First-principles data

1. VInCaCl6 (P312): r2SCAN+U+rVV10 magnetic moment per atom 0.22 Bohr magnetons per atom
2. Bi2AuTb (P4/nmm): DFT-r2SCAN (remark: 4f moments left out) magnetic moment per atom 0.00 Bohr magnetons per atom